Calculated properties

Formula  Space group  Theory  Result
BaLaAgTe2Se  Cmcm  HSE06 with spin–orbit coupling  thermoelectric power of the undoped crystal at 900 K with density-of-states scattering -398 μV K⁻¹
Hf2O  P-3m1  PBEsol  elastic Debye temperature θD 376.7 K
MgIr3P2  C2/m  r²SCAN  average partial charge on magnesium by Bader partitioning 1.69 e; average partial charge on iridium by Bader partitioning -0.53 e; average partial charge on phosphorus by Bader partitioning -0.05 e
AuGeSiP3  Cm  PBEsol  elastic Debye temperature θD 332.3 K